Computed values

| formula | space group | system | functional | cleavage energy [J/m²] |
|---|---|---|---|---|
| WSSe | P-3m1, trigonal | 2D sheet, 1L nanosheet | PBE+D3(BJ) | 0.57 |
| MnBiSbTe$_{4}$ | R3m, rhombohedral | 2D sheet, 2-layer stack | PBE+D3(BJ) | 0.46 |
| PbGeSi6C6Sn2 | Pm | sheet, 1 layer | rVV10 | 0.43 |
| HfSTe | P3m1, trigonal | 2D sheet, 4-layer stack | PBE+D3(BJ) | 0.45 |
| TiS$_{2}$ | P-3m1, trigonal | 2D sheet, 3-layer stack | PBE+D3(BJ) | 0.56 |
| WSTe | R3m | sheet, 2 layers | rev-vdW-DF2 | 0.57 |
| SrPbBr2I2 | C2/m | sheet, 1 layer | PET-OMAD-S+D3(BJ) (machine-learned potential) | 0.27 |
| SnPtS$_{2}$Se$_{2}$ | P2/m, monoclinic | 2D sheet, 2-layer stack | LDA | 0.27 |
| InGaSe$_{2}$ | R3m, rhombohedral | 2D sheet, 3-layer stack | LDA | 0.24 |
| YInSSe$_{2}$ | R3m, rhombohedral | 2D sheet, 2-layer stack | PET-OMat-S+D3(BJ) (machine-learned potential) | 0.37 |
| 3R-MoS2 | R3m | sheet, 1 layer | PET-OMat-S+D3(BJ) (machine-learned potential) | 0.49 |
| 6H-CdI2 | P3m1 | sheet, 2 layers | PET-OMAD-S+D3(BJ) (machine-learned potential) | 0.37 |